Calculated properties

tetragonal MgSb2O6(001) with a monoclinic Pd7Se2(10-1) overlayer / r2SCAN+rVV10 / shortest distance across: 1.82 Å / interface dipole: -1.21 eV
tetragonal Al3CoRu2 (space group P4/mmm) / DFT-r2SCAN (remark: doubtful: it includes the strain energy of another functional's geometry) / energy of formation: -0.7 eV per atom
hexagonal PdNiSi (space group P-62m) / DFT-r2SCAN / energy of formation: -0.6 eV per atom
tetragonal BiMgRb (space group P4/nmm) / B1WC (remark: without LO-TO splitting) / top optical phonon: 248 cm⁻¹